r²SCAN with spin–orbit coupling predicts that ZrMnGe (P4/nmm) has an orbital moments (spins along c, Zr) of 0.001 μB. r²SCAN with spin–orbit coupling gives YCo2NiB (P4/mmm) an orbital moments (spins along [110], Co) of 0.042 μB. r²SCAN with spin–orbit coupling predicts that ScMnRu2 (P4/mmm) has an orbital moments (spins along c, Mn) of 0.028 μB. r²SCAN with spin–orbit coupling predicts that SnVI4 (C2/m) has an orbital moments (spins along [0.46 0 1], V) of 0.024 μB and an orbital moments (spins along b, V) of 0.018 μB. r²SCAN with spin–orbit coupling predicts that Na4CoPd3O8 (C2/m) has an orbital moments (spins along [1 0 −3], Co) of 0.019 μB and an orbital moments (spins along [0.61 0 1], Co) of 0.047 μB. r²SCAN with spin–orbit coupling predicts that Ag2Cr2RhS6 (C2/m) has an orbital moments (spins along [−0.41 0 1], Cr) of -0.028 μB, an orbital moments (spins along [−0.41 0 1], Rh) of 0.008 μB, an orbital moments (spins along b, Cr) of -0.023 μB and an orbital moments (spins along b, Rh) of 0.002 μB. r²SCAN with spin–orbit coupling predicts that NbCrSi (Pnma) has an orbital moments (spins along c, Nb) of -0.004 μB and an orbital moments (spins along a, Nb) of -0.002 μB. r²SCAN with spin–orbit coupling gives BeVF4 (Cmcm) an orbital moments (spins along a, V) of -0.028 μB and an orbital moments (spins along b, V) of -0.028 μB. r²SCAN with spin–orbit coupling predicts that CrRh2Ir5 (I4/mmm) has an orbital moments (spins along c, Cr) of 0.059 μB and an orbital moments (spins along a, Cr) of 0.076 μB. r²SCAN with spin–orbit coupling predicts that LaCoGa2 (Cmmm) has an orbital moments (spins along c, Co) of 0.084 μB. r²SCAN with spin–orbit coupling predicts that Mn6CoIr (Amm2) has an orbital moments (spins along a, Co) of 0.050 μB and an orbital moments (spins along c, Co) of 0.046 μB. r²SCAN with spin–orbit coupling gives NiRhCu (P2_1/m) an orbital moments (spins along b, Ni) of 0.059 μB. r²SCAN with spin–orbit coupling predicts that Mg3TiCo2 (Fd-3m) has an orbital moments (spins along a, Co) of 0.056 μB. r²SCAN with spin–orbit coupling predicts that Zr3CoCu2 (Cmmm) has an orbital moments (spins along b, Co) of 0.055 μB, an orbital moments (spins along b, Cu) of 0.007 μB, an orbital moments (spins along a, Co) of 0.056 μB and an orbital moments (spins along a, Cu) of 0.007 μB. r²SCAN with spin–orbit coupling gives SnVF4 (Cmmm) an orbital moments (spins along a, V) of -0.033 μB and an orbital moments (spins along b, V) of -0.026 μB. r²SCAN with spin–orbit coupling gives VNi3Pt (Cm) an orbital moments (spins along b, V) of -0.005 μB and an orbital moments (spins along b, Pt) of 0.031 μB. r²SCAN with spin–orbit coupling gives Sc2FeAuC (P4/mmm) an orbital moments (spins along c, Fe) of 0.037 μB. r²SCAN with spin–orbit coupling predicts that TiFeSb (F-43m) has an orbital moments (spins along a, Ti) of -0.012 μB and an orbital moments (spins along a, Fe) of 0.050 μB. r²SCAN with spin–orbit coupling gives HfCoAs2 (P4/nmm) an orbital moments (spins along c, Co) of 0.052 μB and an orbital moments (spins along a, Co) of 0.047 μB. r²SCAN with spin–orbit coupling predicts that NbCrGe (Pnma) has an orbital moments (spins along c, Nb) of -0.007 μB and an orbital moments (spins along a, Nb) of -0.004 μB. r²SCAN with spin–orbit coupling gives Zr6FeSi2 (P-62m) an orbital moments (spins along a, Fe) of 0.031 μB. r²SCAN with spin–orbit coupling predicts that L12 TaCo3 (Pm-3m) has an orbital moments (spins along a, Ta) of -0.013 μB and an orbital moments (spins along a, Co) of 0.036 μB. r²SCAN with spin–orbit coupling gives C10H10CuN6O6 (P-1) an orbital moments (spins along [−0.62 1 0.37], Cu) of 0.021 μB and an orbital moments (spins along [−0.05 −0.81 1], Cu) of 0.023 μB. r²SCAN with spin–orbit coupling predicts that K2InCrF6 (Pmmn) has an orbital moments (spins along c, Cr) of -0.026 μB and an orbital moments (spins along b, Cr) of -0.026 μB.